Na2AgCuSe2 [P-6m2, hexagonal] by DFT-PBEsol → formation energy per atom -0.54 eV per atom